Computed values

Q: What does r²SCAN+U give for monoclinic CuO [C2/c]?
A: The phonon mean free path at 50% cumulative lattice thermal conductivity at 300 K (BTE, r2SCAN+U) is 70.0 nm and the Γ_4ph/Γ_total of heat-carrying phonons at 300 K (r2SCAN+U, BTE) is 7.5 %.

Task: estimate the r²SCAN+U result for Cu₂CoSiO₅ [C2/m].
Answer: phonon mean free path at 50% cumulative lattice thermal conductivity at 300 K (BTE, r2SCAN+U) 63.0 nm and Γ_4ph/Γ_total of heat-carrying phonons at 300 K (r2SCAN+U, BTE) 11.8 %

Task: estimate the r²SCAN+U result for Ni2GeO4 [Fd-3m].
Answer: phonon mean free path at 50% cumulative lattice thermal conductivity at 300 K (BTE, r2SCAN+U) 180.2 nm and Γ_4ph/Γ_total of heat-carrying phonons at 300 K (r2SCAN+U, BTE) 4.0 %